Computed values

monoclinic MnPO4·6H2O (Cc); r2SCAN+U+rVV10; density: 2.30 g/cm³; energy above competing phases: 34 meV/atom
tetragonal Pd2UGe2 (I4/mmm); GGA-PBE; density: 10.73 g/cm³; energy above competing phases: 23 meV/atom; cohesive energy: 4.69 eV/atom; states at Fermi level: 1.20 per eV per atom
orthorhombic AuNaS (Fddd); r2SCAN+rVV10; density: 6.27 g/cm³; energy above competing phases: -10 meV/atom; cohesive energy: 3.42 eV/atom
orthorhombic Mn2NbScGe2 (Pmn2_1); GGA-PBE; density: 6.89 g/cm³; energy above competing phases: 40 meV/atom; cohesive energy: 4.84 eV/atom; states at Fermi level: 0.54 per eV per atom
rhombohedral Cu4Mg4Sm3La13 (R3m); r²SCAN; density: 5.83 g/cm³; states at Fermi level: 1.15 per eV per atom
Y2B4O8(C2O4) (P-1); r²SCAN; density: 2.99 g/cm³; energy above competing phases: 97 meV/atom; cohesive energy: 6.67 eV/atom
hexagonal Pd2MgEu (P6_3/mmc); GGA-PBE; density: 7.55 g/cm³; energy above competing phases: 53 meV/atom; cohesive energy: 3.38 eV/atom; states at Fermi level: 1.12 per eV per atom
YZrBSe (P63mc); GGA-PBE; density: 5.73 g/cm³; cohesive energy: 5.82 eV/atom; states at Fermi level: 0.24 per eV per atom
tetragonal MnKCl2F (P4/mmm); r2SCAN+U; density: 2.82 g/cm³; energy above competing phases: 5 meV/atom
hexagonal NaKCsSb (P-6m2); GGA-PBE; density: 2.30 g/cm³; energy above competing phases: 98 meV/atom; cohesive energy: 1.67 eV/atom
Cd2MnS3 (Cm); r²SCAN; density: 4.32 g/cm³; energy above competing phases: 13 meV/atom; cohesive energy: 3.27 eV/atom
monoclinic KH4ClF4 (C2); r2SCAN+rVV10; density: 2.08 g/cm³; cohesive energy: 3.32 eV/atom
orthorhombic Mg2C3 (magnesium sesquicarbide) (Pnnm); r²SCAN; density: 2.24 g/cm³; energy above competing phases: 59 meV/atom; cohesive energy: 5.19 eV/atom [experiment: density 2.204 g/cm³ (X-ray)]
trigonal MnS (manganese sulfide) (P-3m1); r2SCAN+rVV10; density: 3.61 g/cm³; cohesive energy: 4.32 eV/atom [experiment: MnS (Fm-3m): cohesive energy 4.03 eV per atom; MnS (cubic, Fm-3m): density 3.99 g/cm³ (theoretical density)]
tetragonal Cu4CsS3 (P4/mmm); GGA-PBE; density: 5.18 g/cm³; energy above competing phases: 54 meV/atom; cohesive energy: 3.41 eV/atom; states at Fermi level: 0.53 per eV per atom
rhombohedral AgInS2 (silver indium sulfide) (R-3m); GGA-PBE; density: 5.85 g/cm³; energy above competing phases: 92 meV/atom; cohesive energy: 3.09 eV/atom; states at Fermi level: 0.06 per eV per atom [experiment: AgInS2 (chalcopyrite, I-42d): density 5 g/cm³ (X-ray)]